First-principles data

(0 1 0) monoclinic Ge3STe2 surface (space group #8), t_film = 4.0 Å by DFT (PBEsol) -> surface ionization energy 4.67 eV
rock-salt SnTe (space group Fm-3m), (110) surface, 9.1 Å film by hybrid DFT (HSE06) -> surface ionization energy 4.74 eV
(1 0 0) tetragonal zirconium dioxide surface (space group #137), t_film = 9.0 Å by DFT (PBEsol) -> surface ionization energy 5.16 eV
gallium antimonide, (110)-oriented film, ≈11 Å thick, Sb → As substitution at the outermost Sb sites by PBE+D3(BJ) -> ionization potential 4.63 eV
(11-20) wurtzite indium antimonide surface (space group #186), t_film = 9.2 Å by DFT (r2SCAN) -> surface ionization energy 4.99 eV [experimental value: InSb (F-43m): surface ionisation energy = 4.77 eV (photothreshold)]
ordered Mo0.5W0.5S2, two-dimensional (2D) nanosheet by revPBE -> ionization potential 5.63 eV
(0001) α-quartz silica surface (space group #154), t_film = 11.0 Å by RPBE -> surface ionization energy 8.27 eV [experimental value: SiO2 (amorphous): surface ionisation energy = 9.4 eV]
(1 1 0) zinc-blende boron phosphide surface (space group #216), t_film = 6.4 Å by DFT (PBEsol) -> surface ionization energy 5.77 eV